crystal; space group; theory; remark; magnetic moment [μB/formula unit]
tetragonal Tl₂Na₂OBr₂; I4/mmm; rev-vdW-DF2; -; 0.00
orthorhombic AlIrCo₃Ti₃; C222₁; DFT (r2SCAN); another spin order may be lower; 2.98
cubic PtSrLi₈; Fm-3m; DFT (r2SCAN); -; 0.00
monoclinic Cu₂VTi₂Zr₃; C2; DFT-PBEsol; -; 0.23
rhombohedral SbSiTe₃; R-3; r²SCAN+D4; -; 0.00
tetragonal AlInCdTe₄; I-4; r²SCAN+rVV10; -; 0.00
tetragonal Cr₂Sc₂O₇; I4₁/amd; PBE+U; -; 0.00
tetragonal PbLi₂GeO₄; I-42m; DFT (r2SCAN); -; 0.00
tetragonal NiFe₂W; P4/mmm; SCAN; -; 1.99
Mg3OsH8; C2; DFT (r2SCAN); -; 0.00
ScNi2In; Fm-3m; DFT (r2SCAN); -; 0.00
KBa4Fe10As10; I4/m; DFT-PBE; -; 0.00
trigonal PdNi₂Co₃; P-3m1; PW91; another spin order may be lower; 6.60
hexagonal PbAgCe; P6₃mc; DFT-PBEsol; other calculations of this phase find no net moment; 1.00
LaAsS; P21/m; r²SCAN+rVV10; -; 0.00
orthorhombic In₂Co; Fddd; DFT-PBEsol; -; 0.00